Calculated properties

Calculations on intermetallic TaNi2Ag (space group No. 123) with PBEsol+DMFT yield a Sommerfeld coefficient of 11.712 mJ/(mol K²).
With r²SCAN, we obtain for intermetallic Ba2LaPd4Sn3 (space group No. 115) a ΔE_hull of 58 meV atom⁻¹, a cohesive energy Ec of 4.22 eV/atom, a N(EF) of 0.54 per eV per atom, a γ_band of 12.8 mJ/(mol K²), a ρ of 7.68 g/cm³ and a formation energy E_f calculated with spin–orbit coupling (SOC) of -0.797 eV/atom.
With r2SCAN+U, we obtain for BaMnAsO6 (space group P312) a heat capacity Cv at 50 K of 31.5 J/(mol K), a heat capacity Cv at 100 K of 70.2 J/(mol K), a heat capacity Cv at 200 K of 132.3 J/(mol K), a heat capacity Cv at 298 K of 169.2 J/(mol K), a heat capacity Cv at 600 K of 207.0 J/(mol K) and a heat capacity Cv at 1000 K of 217.8 J/(mol K).
Calculations on C2NNb6O3 (space group No. 8) with PBEsol+DMFT yield a Sommerfeld coefficient of 10.45 mJ/(mol K²).
With PBEsol+DMFT, we obtain for B2Co9Ge4 (space group No. 121) (+3% uniaxial deformation along [001]) a Sommerfeld coefficient of 64.06 mJ/(mol K²).
Calculations on intermetallic Co2Ag (space group No. 140) (in the unit cell of Co2Cu) with PBEsol+DMFT yield a Sommerfeld coefficient of 72.93 mJ/(mol K²).
Calculations on hafnium iridium germanide (Hf2IrGe) (space group No. 11) with r²SCAN yield a ΔE_hull of 24 meV atom⁻¹, a cohesive energy Ec of 6.81 eV/atom, a N(EF) of 0.66 per eV per atom, a γ_band of 6.20 mJ/(mol K²), a ρ of 13.77 g/cm³ and a formation energy E_f calculated with spin–orbit coupling (SOC) of -0.887 eV/atom.
Calculations on ScNi15Ge4 (space group P4/mmm) with r²SCAN yield a ΔE_hull of 20 meV atom⁻¹, a cohesive energy Ec of 4.73 eV/atom, a N(EF) of 0.60 per eV per atom, a γ_band of 28.2 mJ/(mol K²) and a ρ of 8.94 g/cm³.